Simulation summary

HSE run on monoclinic Ba1 Cu1 Ga1 P2 (space group P2_1/c, No. 14) finished: calculated least direct gap = 0.78 eV, density = 5.35 g/cm³
r²SCAN run on triclinic Fe4 Ni5 Pt3 (space group P-1, No. 2) finished: formation energy = -0.2 eV per atom
r²SCAN run on Nb2InB (space group R-3m) finished: absorption of a small sphere in water (400 to 700 nm) = 9.7 μm²/μm³, absorption of a small sphere in water (700 to 1350 nm) = 4.7 μm²/μm³
r²SCAN run on tetragonal Bi2 Cs1 Mg4 Sb1 (space group P4/mmm, No. 123) (remark: doubtful) finished: static dielectric constant = 14
r2SCAN+DMFT at 600 K with no U on the anions run on monoclinic Cr1 O6 Ti1 V1 (space group Pc, No. 7), double counting: following, bands: r2scan, kelvin: 600, wavelength: 633 finished: gap of the paramagnet in DMFT's optics = 1.5 eV, reflectance at 633 nm by DMFT = 27 %, absorption coefficient at 633 nm by DMFT = 11.6 per μm, photon energy at which an insulator's absorption reaches 5 per μm by DMFT = 1.7 eV, solar absorptance of an insulator's 200 nm film by DMFT = 49 %
r²SCAN run on tetragonal Fe2 Hf1 Nb1 (space group P4/mmm, No. 123) finished: interband ε2 (0.5 eV) = 69, interband ε2 (0.75 eV) = 42, interband ε2 (1 eV) = 32, interband ε2 (1.25 eV) = 29, interband ε2 (1.5 eV) = 28, interband ε2 (2 eV) = 28
r²SCAN run on ScTa2Ga4 (space group I4/mmm), -0.75% biaxial strain in the (001) plane finished: calculated band gap = 0.0 eV
r2SCAN with HSE06 band edges run on Ca3Al2Si3O12 (space group Ia-3d), Li on Ca's site (remark: further charges may be stable) finished: unpaired electrons (charge 0) = 1, unpaired electrons (charge -1) = 0.00
HSE run on K2BaPtO4 (space group I-4m2) (remark: doubtful: it includes the strain energy of another functional's geometry) finished: formation energy = -1.4 eV per atom
r²SCAN run on monoclinic Mn1 N2 Sr1 (space group P2_1/c, No. 14) finished: electron effective mass = 1.40 electron masses
r2SCAN+U+rVV10 run on α-CrF4 (space group P42/mnm) finished: energy above hull = 10 meV/atom, density = 3.57 g/cm³; vs experiment: CrF4 (amorphous): density = 2.89 g/cm³
HSE run on tetragonal As2 O1 Sr4 (space group I4/mmm, No. 139), point defect Sr_i (remark: further charges may be stable) finished: transition level above valence band (+2/+1) = 1.81 eV, transition level below conduction band (+2/+1) = 0.02 eV, transition level above valence band (+1/0) = 1.83 eV, transition level below conduction band (+1/0) = 0.00 eV
r2SCAN+U run on monoclinic Ca1 Ni3 O14 P4 (space group P2_1/c, No. 14), at 600 K finished: cubic forces at classical thermal displacements percent of harmonic = 18, four phonon percent of heat carrying phonons scattering = 14, tunnelling percent of conductivity = 36
r²SCAN run on monoclinic Cu2 Hf1 Sc1 Si2 (space group P2_1/m, No. 11), -1.2% biaxial strain in the (100) plane finished: density of states within about 0.4 eV of the Fermi level = 0.411 states/eV per atom, energy relative to the unstrained cell = 4.413 meV/atom, mean in-plane stress, positive in tension = -3.803 GPa
r²SCAN run on Y6RhS4 (space group Cmcm) finished: bulk modulus = 85 GPa
r²SCAN run on monoclinic Al2 Pd4 Zn3 (space group C2/m, No. 12) finished: permittivity at 633 nm (ε1) = -10, permittivity at 633 nm (ε2) = 9.9
MACE-MPA-0 (machine-learned potential) run on rhombohedral Al3 As4 In4 P3 (space group R3m, No. 160) finished: volume = 26 Å³ per atom
HSE run on triclinic O8 Ti5 (space group P1, No. 1) finished: density = 4.34 g/cm³, energy above competing phases = 176 meV/atom
r²SCAN run on monoclinic B1 Mn1 O3 (space group C2/c, No. 15) finished: magnetic moment = 0.0 μB per atom
r²SCAN run on monoclinic Ga1 Ge1 Zr2 (space group P2_1/m, No. 11) finished: mean Bader charge (Zr) = 1.34 e, mean Bader charge (Ga) = -1.16 e, mean Bader charge (Ge) = -1.53 e
GGA-PBEsol run on MgCu2-type ZrW2(331) surface finished: work function = 3.8 eV
DFT-LDA run on tetragonal Co1 Pt7 Si2 (space group I4/mmm, No. 139) (remark: doubtful: it includes the strain energy of another functional's geometry) finished: formation energy = -0.4 eV per atom
r²SCAN run on tetragonal Ga2 Ir2 Li2 Ti1 Zn1 (space group P-4m2, No. 115), Mössbauer signal from 193Ir nuclei finished: isomer shift against Ir metal (Ir) = 0.95 mm/s
r²SCAN run on trigonal Ag3 Pt2 Sc4 (space group P-3m1, No. 164) finished: interband ε2 (3 eV) = 7.2, interband ε2 (5 eV) = 9.0